At the HSE06 level, Se substituting for N in delta′-NbN in P63/mmc (1 in 18) shows a substitution energy E_sub of 5.75 eV.

At the r2SCAN+rVV10 level, AlGaHgSiAs4 in I-4 shows a calculated density of 5.61 g/cm³, a signed distance to the hull of all other phases (positive above) of 26 meV/atom and a cohesive energy E_c of 3.35 eV/atom.

At the PBE0 level, the Mg–vacancy complex (Mg_Zr–Vac_O) in m-zirconia shows an ε(0/-1) − E_v of 4.71 eV and an ε(-1/-2) − E_v of 5.26 eV.

At the r2SCAN+U level, the (011) surface of Sr3Fe2O5 in Immm (ending in half a plane of Sr over O, Sr and O) shows a half the trace of the surface stress tensor (tensile positive) of 1.0 N/m.

At the PBEsol+D3(BJ) level, AlGa2P2As in I4/mmm (constrained to the In2AlP2As lattice) shows a density of states N(E) averaged over approximately E_F ± 0.2 eV of 0.545 states/eV per atom.

According to HSE06, a (0 0 1) slab of magnesium chromate in C2/m (outermost layer O, subsurface Cr, from the bulk band edges) has a conduction band minimum below the vacuum level of 5.24 eV.

At the HSE06 level, ordered Cs0.5K2Li0.5Bi in P3m1 shows a calculated band-gap energy of 0.37 eV.

According to r²SCAN, Cu3PtMg2 in R-3m has a Re ε_r at 633 nm wavelength of -14 and an imaginary dielectric function ε_2(633 nm) of 12.

At the r²SCAN level, SrAlSbO5 in C2/c shows a zz component of the Sr electric-field-gradient tensor in its principal axis system of 13.3 ×10²¹ V/m², a η_Q(Sr) of 0.32, a magnitude of the Sr quadrupole coupling constant of 97.7 MHz, a highest ν_NQR(Sr) of 16.2 MHz, a zz component of the Al electric-field-gradient tensor in its principal axis system of -0.81 ×10²¹ V/m² and a η_Q(Al) of 0.56.

At the r2SCAN+U+rVV10 level, Fe2TlCl6 in C2 shows a cell volume per atom of 29.7 Å^3/atom.

According to r²SCAN, crystalline Ru3Pt on amorphous ZrO2 with 7 O/nm² between them (remark: a learned potential made the glass) has a Φ_m,vac (separated metal slab) of 6.292 eV and an unrelaxed W_sep of 1.437 J/m².

At the r²SCAN level, SnRu6Ta5 in P2/m shows a minimum tantalum–ruthenium bond distance d_min of 2.67 Å and a minimum ruthenium–tin bond distance d_min of 2.69 Å.

According to r2SCAN with HSE06 band edges, a Pd vacancy defect in PdNa2O2 in Immm (remark: further charges may be stable) has an unpaired electron number in the q = 0 state of 0.00, an unpaired electron number in the q = -1 state of 1 and an unpaired electron number in the q = -2 state of 0.00.

At the rVV10 level, a neutral Pt self-interstitial in PtSn2TiS8 in P2/m (24-atom supercell, referenced to the pure elements) shows a formation energy E_f of 0.47 eV.

At the vdW-DF3-opt2 level, MgZnS2 in P3m1 (-1.2% biaxial strain in the (0001) plane) shows a calculated band-gap energy of 2.38 eV.

At the r2SCAN+U level, IrCu2Ba2O6 in C2/m shows a distance to the convex hull of 72 meV/atom, a calculated density of 7.31 g/cm³ and a formation enthalpy with spin-orbit coupling of -1.675 eV/atom.